Simulation summary

r2SCAN gives LiAcPuO<sub>6</sub> (P312) a nearest neighbours (Pu–O) of 1.95 Å, a nearest neighbours (Li–O) of 2.11 Å and a nearest neighbours (Ac–O) of 2.52 Å.
LDA+SOC gives LiFeSnPbO<sub>6</sub> (R3) a density of states within about 0.4 eV of the Fermi level of 0.385 states/eV per atom, a largest spin moment on one atom of 1.301 μB and a largest orbital moment on one atom, in size of 0.047 μB.